Simulation summary

1. MnPtGe in P-6m2: DFT-r2SCAN mean Bader charge (Mn) 0.95 e, mean Bader charge (Pt) -1.06 e, mean Bader charge (Ge) 0.11 e
2. cubic Ta3Cu3N in Fd-3m, #227: DFT-r2SCAN mean Bader charge (Ta) 1.09 e, mean Bader charge (Cu) -0.44 e, mean Bader charge (N) -1.95 e
3. monoclinic CeVOSe2 in C2/m, #12: DFT-r2SCAN mean Bader charge (Ce) 2.03 e, mean Bader charge (V) 1.42 e, mean Bader charge (O) -1.31 e, mean Bader charge (Se) -1.07 e
4. triclinic Cu7V6O19 in P-1, #2: r2SCAN+U mean Bader charge (Cu) 0.93 e, mean Bader charge (V) 2.30 e, mean Bader charge (O) -1.07 e
5. Ni7UO2(BO4)2(BO3)2 in Pnnm: r2SCAN+U mean Bader charge (Ni) 1.36 e, mean Bader charge (U) 3.08 e, mean Bader charge (B) 2.41 e, mean Bader charge (O) -1.39 e
6. tetragonal Sc5SnSe4 in I4/m, #87: DFT-r2SCAN mean Bader charge (Sc) 1.58 e, mean Bader charge (Sn) -1.79 e, mean Bader charge (Se) -1.53 e
7. monoclinic Ca4FeGa3O10 in P21/c, #14: r2SCAN+U mean Bader charge (Ca) 1.59 e, mean Bader charge (Fe) 1.90 e, mean Bader charge (Ga) 1.91 e, mean Bader charge (O) -1.40 e
8. C10H14Br2Ru in P-1: r2SCAN+rVV10 mean Bader charge (Ru) 0.85 e, mean Bader charge (C) -0.05 e, mean Bader charge (H) 0.05 e, mean Bader charge (Br) -0.51 e
9. monoclinic ScHfSe3 in C2/m, #12: DFT-r2SCAN mean Bader charge (Sc) 1.71 e, mean Bader charge (Hf) 1.98 e, mean Bader charge (Se) -1.23 e
10. orthorhombic MgZrAu4 in Cmmm, #65: DFT-r2SCAN mean Bader charge (Mg) 1.65 e, mean Bader charge (Zr) 1.83 e, mean Bader charge (Au) -0.87 e
11. rhombohedral NaPmS2 in R-3m, #166: DFT-r2SCAN mean Bader charge (Na) 0.87 e, mean Bader charge (Pm) 1.95 e, mean Bader charge (S) -1.41 e
12. hexagonal RaPdO3 in P63/mmc, #194: DFT-r2SCAN mean Bader charge (Ra) 1.69 e, mean Bader charge (Pd) 1.37 e, mean Bader charge (O) -1.02 e
13. tetragonal Ni2AuZn4 in I4/mmm, #139: DFT-r2SCAN mean Bader charge (Ni) -0.29 e, mean Bader charge (Au) -0.74 e, mean Bader charge (Zn) 0.33 e
14. tetragonal PdSn5As4 in I4/mmm, #139: DFT-r2SCAN mean Bader charge (Pd) -0.63 e, mean Bader charge (Sn) 0.72 e, mean Bader charge (As) -0.74 e
15. orthorhombic MgAgZn in Imma, #74: DFT-r2SCAN mean Bader charge (Mg) 1.52 e, mean Bader charge (Ag) -1.12 e, mean Bader charge (Zn) -0.41 e
16. tetragonal TiPd14Cu in P4/mmm, #123: DFT-r2SCAN mean Bader charge (Ti) 1.62 e, mean Bader charge (Pd) -0.14 e, mean Bader charge (Cu) 0.32 e
17. hexagonal Au6ZnAl in P-6m2, #187: DFT-r2SCAN mean Bader charge (Au) -0.41 e, mean Bader charge (Zn) 0.72 e, mean Bader charge (Al) 1.73 e
18. orthorhombic PdCuZn3 in Pnma, #62: DFT-r2SCAN mean Bader charge (Pd) -0.63 e, mean Bader charge (Cu) -0.12 e, mean Bader charge (Zn) 0.25 e
19. orthorhombic Sr2PdPtBi4 in Amm2, #38: r2SCAN+rVV10 mean Bader charge (Sr) 1.43 e, mean Bader charge (Pd) -0.71 e, mean Bader charge (Pt) -1.07 e, mean Bader charge (Bi) -0.27 e
20. AlTi2V2S8 in Imm2: DFT-r2SCAN mean Bader charge (Al) 2.33 e, mean Bader charge (Ti) 1.82 e, mean Bader charge (V) 1.49 e, mean Bader charge (S) -1.12 e
21. orthorhombic VRh2Ir in Amm2, #38: DFT-r2SCAN mean Bader charge (V) 1.32 e, mean Bader charge (Rh) -0.35 e, mean Bader charge (Ir) -0.62 e
22. triclinic C15H15N3O2S in P-1, #2: r2SCAN+rVV10 mean Bader charge (C) 0.21 e, mean Bader charge (H) 0.15 e, mean Bader charge (O) -1.18 e, mean Bader charge (N) -1.01 e, mean Bader charge (S) -0.07 e
23. tetragonal NiPd4Zn in P4/mmm, #123: DFT-r2SCAN mean Bader charge (Ni) 0.36 e, mean Bader charge (Pd) -0.22 e, mean Bader charge (Zn) 0.52 e
24. trigonal InGeS3 in P-31m, #162: r2SCAN+rVV10 mean Bader charge (In) 1.38 e, mean Bader charge (Ge) 1.05 e, mean Bader charge (S) -0.81 e
25. orthorhombic VPdPt in Cmcm, #63: DFT-r2SCAN mean Bader charge (V) 1.18 e, mean Bader charge (Pd) -0.21 e, mean Bader charge (Pt) -0.97 e
26. monoclinic Tl2CeI4Br2 in C2/m, #12: r2SCAN+rVV10 mean Bader charge (Tl) 0.69 e, mean Bader charge (Ce) 1.90 e, mean Bader charge (I) -0.52 e, mean Bader charge (Br) -0.60 e
27. orthorhombic Sc4Al3Sn in Pmm2, #25: DFT-r2SCAN mean Bader charge (Sc) 1.43 e, mean Bader charge (Al) -1.18 e, mean Bader charge (Sn) -2.17 e
28. C8H6O5Zn in C2/c: r2SCAN+rVV10 mean Bader charge (Zn) 1.44 e, mean Bader charge (H) 0.28 e, mean Bader charge (C) 0.41 e, mean Bader charge (O) -1.27 e
29. monoclinic Ra2UF8 in C2/m, #12: r2SCAN+U mean Bader charge (Ra) 1.77 e, mean Bader charge (U) 2.90 e, mean Bader charge (F) -0.81 e
30. MoMnPt6 in P4/mmm: DFT-r2SCAN mean Bader charge (Mo) 1.30 e, mean Bader charge (Mn) 1.10 e, mean Bader charge (Pt) -0.40 e
31. orthorhombic Ni3Pt in Cmmm, #65: DFT-r2SCAN mean Bader charge (Ni) 0.21 e, mean Bader charge (Pt) -0.62 e
32. tetragonal C37H28O4 in I-4, #82: r2SCAN+rVV10 mean Bader charge (O) -1.16 e